Calculations on FeCo2In2Ga2 in #69 with SevenNet-l3i5 (machine-learned potential) yield a cell volume V of 432.7 Å³ and a number of formula units Z of 4.
With r2SCAN, we obtain for Zr3NiPdAuZn3 in #174 a cell volume V of 152.5 Å³ and a number of formula units Z of 1.
Calculations on Sc4Sb3Se in #221 with TPSS yield a cell volume V (Z = 1) of 193.4 Å³ and a volume per atom of 24.17 Å³.
With PBEsol, we obtain for CsRb3Br4F4 in #38 a cell volume V (24 atoms) of 654.5 Å³.
With r2SCAN, we obtain for AlSiPo in R-3m a cell volume V (hexagonal axes, 18 atoms) of 529.6 Å³.
Calculations on Cd4BeTe5 in #156 with r2SCAN+rVV10 yield a cell volume V (20 atoms) of 643.8 Å³ and a volume per atom of 32.19 Å³.
With r2SCAN+rVV10, we obtain for Pb2ZrTiO6 in #25 a cell volume V (10 atoms) of 136.2 Å³.
With r2SCAN, we obtain for ZrMnSi2 in Immm a cell volume V (Z = 12) of 711.4 Å³.